First-principles data

At the DFT (r2SCAN) level, orthorhombic Ga3Al2P4Sb (space group Imm2, no. 44) shows a conduction-band effective mass of 0.22 m₀. According to hybrid DFT (HSE06), tetragonal Gd2Ti2O5Se2 (space group I4/mmm, no. 139) has a computed min. direct gap of 1.27 eV. At the DFT (r2SCAN) level, orthorhombic Zr3PdPt2Ga2Al (space group Amm2, no. 38) shows a principal component of the electric field gradient at the palladium site of 7.07 ×10²¹ V/m², a η_Q(Pd) of 0.19, a magnitude of the Pd quadrupole coupling constant of 113 MHz, a highest-frequency Pd NQR line of 33.6 MHz, a principal component of the electric field gradient at the gallium site of -2.50 ×10²¹ V/m² and a η_Q(Ga) of 0.75. At the r2SCAN+rVV10 level, rhombohedral Nb3VS8 (space group R-3m, no. 166) shows a Nb-4d N(E_F) per eV per Nb atom of 0.73, a V-3d N(E_F) per eV per V atom of 1.14 and a S-3p N(E_F) per eV per S atom of 0.17. According to DFT (r2SCAN), BaSrTi2N4 (space group P4mm) has a maximum Pockels coefficient r_max of 2.37 pm/V, a maximum electro-optic figure of merit n³r of 41.0 pm/V and a highest n³r normalized by the relative permittivity in the field direction of 1.88 pm/V. At the r2SCAN+rVV10 level, AlTi4N3 (0001) on a Pt (111) substrate shows an ideal work of separation of 6.50 J/m2, a closest atomic contact across the interface of 2.40 Å and a work function difference (AlTi4N3 minus Pt) of -0.916 eV. At the r2SCAN+rVV10 level, monoclinic Na2LiY3Se6 (space group C2/m, no. 12) shows a centroid of the Na-projected phonon DOS of 159 cm⁻¹, a centroid of the Li-projected phonon DOS of 148 cm⁻¹, a centroid of the Y-projected phonon DOS of 144 cm⁻¹ and a centroid of the Se-projected phonon DOS of 135 cm⁻¹. According to DFT (r2SCAN), Ba3Sc2H2O5 (space group I4/mmm) has a constant-volume specific heat (Cv, 298 K) of 0.400 J g⁻¹ K⁻¹. According to hybrid DFT (HSE06), cubic Ra2CrNbO6 (space group Fm-3m, no. 225) has a highest Cr on-site moment magnitude within atom-centered spheres of 2.51 Bohr magnetons. At the SOGGA11 level, tetragonal Sn3Ge3Se5Te (space group P4mm, no. 99) shows an enthalpy of formation of -0.27 eV atom⁻¹. At the DFT (r2SCAN) level, tetragonal Sc3GeN (space group P4/mbm, no. 127) shows a principal component of the electric field gradient at the germanium site of 7.26 ×10²¹ V/m², a η_Q(Ge) of 0.23, a magnitude of the Ge quadrupole coupling constant of 34.4 MHz, a highest-frequency Ge NQR line of 5.71 MHz, a principal component of the electric field gradient at the nitrogen site of 0.67 ×10²¹ V/m² and a η_Q(N) of 0.00. According to rev-vdW-DF2, trigonal Sc2H2ClBr3 (space group P3m1, no. 156) has a hole effective mass (harmonic mean over directions) of 2.150 m₀. At the DFT (r2SCAN) level, Hf2Co2PdAl5 (space group P4/mbm) shows an electron occupation of the 3p subshell per aluminum atom of 2.3 and an occupied Al 3p band centre relative to E_F of -3.66 eV. At the r2SCAN+rVV10 and r2SCAN level, rhombohedral HfZr3S8 (space group R-3m, no. 166) shows a ⟨ħω_LO⟩ of 38 meV. According to hybrid DFT (HSE06), the (101) surface plane of tetragonal SmSF (space group P4/nmm, no. 129) (top layer S, then F, from the bulk band edges) (remark: 4f levels left out) has an E_vac − E_CBM of 4.54 eV. According to DFT (r2SCAN), tetragonal In8Se (space group I4/mmm, no. 139) has a computed E_gap of 0.00 eV. According to DFT (r2SCAN), tetragonal Mg2MoRu (space group P4mm, no. 99) has a ratio of absorption cross-section to particle volume for a small sphere suspended in water at wavelengths of 400 to 700 nm of 8.8 μm²/μm³ and a ratio of absorption cross-section to particle volume for a small sphere suspended in water at wavelengths of 700 to 1350 nm of 3.5 μm²/μm³. At the r2SCAN0 level, monoclinic Zn6Te5S (space group Cm, no. 8) shows a computed E_gap of 2.69 eV. At the r2SCAN shifted to the HSE06 gap level, orthorhombic NbAsO4 (space group Pnna, no. 52) shows a n_a(589 nm) of 2.40, a refractive index at 589 nm for light polarized along b of 2.20 and a real part of the refractive index for E ∥ c at 589 nm of 2.29. According to DFT (r2SCAN), monoclinic SrGa2O4 (space group P21/c, no. 14) (for T = 300 K) has an a-axis lattice thermal conductivity of a single 100 nm grain of 1.2 W/m·K, a κ_L ∥ b (within one 100 nm grain) of 1.3 W/m·K and a lattice thermal conductivity along the c axis within a single 100 nm grain of 1.3 W/m·K. At the hybrid DFT (HSE06) level, the P_Se-O_Se associate in 2H-WSe2 (space group P63/mmc, no. 194) shows a binding energy E_b ((O_Se–P_Se)⁰ from O_Se⁰ + P_Se⁰, energy released on pairing) of 0.02 eV and a binding energy E_b ((O_Se–P_Se)⁻ from O_Se⁰ + P_Se⁻, energy released on pairing) of 0.05 eV. At the r2SCAN+rVV10 level, orthorhombic Cd2ZnSe2S (space group Cmc21, no. 36) (for T = 300 K) shows a lattice component of thermal conductivity (κ_l) of 4.8 W/m·K, an isotope-pure lattice thermal conductivity (LTC) of 4.9 W/m·K, a phonon thermal conductivity for a grain size of 100 nm of 2.2 W/m·K, a phonon thermal diffusivity of 3.1 mm²/s, an isochoric heat capacity Cv of 1.56 MJ/(m³ K) and a heat-capacity-weighted relative anharmonic linewidth (% of phonon frequency) of 2.1. According to DFT (r2SCAN), LiCeGe2 (space group Pnma) has a J_s of 0.15 T and a spin polarization at the Fermi level of -3 %. At the DFT (LDA) level, trigonal RbIrSe2 (space group P-3m1, no. 164) shows a lowest optical phonon frequency at Γ (imaginary shown as negative) of 78.77 cm⁻¹. According to DFT (r2SCAN), the O 1s core level of tetragonal Ba3In2O6 (space group I4/mmm, no. 139) (reference: IrO2, in space group 136) has a core-level binding energy referenced to the VBM of 527.75 eV, a core-level shift (CLS) of -2.25 eV, an initial-state shift of -3.46 eV and a final-state screening contribution to the chemical shift of 1.21 eV. At the DFT (r2SCAN) level, Mo15Se19 (space group P63/m) shows a Bader volume averaged over Mo sites of 14.1 Å3 and a Bader volume averaged over Se sites of 28.8 Å3. According to DFT (r2SCAN), tetragonal HfCuSiAs (space group P4/nmm, no. 129) has a modulus of rigidity (G) of 81.1 GPa, a Young modulus of 203 GPa, a Poisson coefficient of 0.25, a volumetric mass density of 9.03 g/cm3, a hydrostatic bulk modulus of 135 GPa and an elastic anisotropy (universal index) of 0.22. According to r2SCAN+rVV10, amorphous 33.3In2O3-40SiO2-26.7WO3 (mol%) (remark: a learned potential made the glass) has a specific mass of 5.52 g/cm3. At the DFT (r2SCAN) level, MAX-phase Mo2GaC shows a transition temperature T_c calculated with μ* set to 0.10 of 12 K and a transition temperature T_c calculated with μ* set to 0.16 of 7.7 K. At the DFT (r2SCAN) level, tetragonal CaFeRuP2 (space group I-4m2, no. 119) shows a computed E_gap of 0.00 eV. According to DFT (r2SCAN), orthorhombic Ti5Ni2Zn4 (space group Pbam, no. 55) has a principal component of the electric field gradient at the nickel site of 4.47 ×10²¹ V/m², a η_Q(Ni) of 0.24, a magnitude of the Ni quadrupole coupling constant of 17.5 MHz and a highest-frequency Ni NQR line of 8.83 MHz. According to PET-OMat-S (machine-learned potential), tetragonal CdAl2GeN4 (space group I-42m, no. 121) has an incompressibility of 166 GPa.